compound & symmetry & method & result \\
\hline
SnGe & F-43m & r2SCAN & conventional cell volume 230.3 Å³; number of formula units Z 4; volume per atom 28.79 Å³ \\
GaInCu$_2$Se$_3$S & P1 & r2SCAN & cell volume V (8 atoms) 178.4 Å³ \\
Mn$_2$Y$_2$O$_3$Se$_2$ & I4/mmm & r2SCAN & unit-cell volume (18 atoms) 298.1 Å³ \\
NiFeMn$_2$Ge$_2$ & Amm2 & SevenNet-0 (machine-learned potential) & cell volume (Z = 2) 149.8 Å³; volume per atom 12.48 Å³ \\
InScN$_2$ & P3m1 & PBE & unit cell volume 61.44 Å³; number of formula units Z 1 \\
Al$_2$PdCo$_2$IrMn$_2$ & P4mm & PBEsol & unit-cell volume 101.3 Å³; number of formula units Z 1 \\
VWFe & P4/nmm & MACE-MPA-0 (machine-learned potential) & cell volume (6 atoms) 82.72 Å³ \\
Al$_3$Ga$_2$P$_2$As$_3$ & R3m & PBEsol & volume of the conventional unit cell (hexagonal axes) 653.9 Å³; number of formula units Z 3 \\